Computed values

PBEsol+DMFT run on ScNi2B2C (space group I4/mmm) finished: electronic heat capacity coefficient γ = 9.990 mJ/(mol K²)
PBEsol+DMFT run on CrCo3 (space group #221) finished: electronic heat capacity coefficient γ = 19.804 mJ/(mol K²)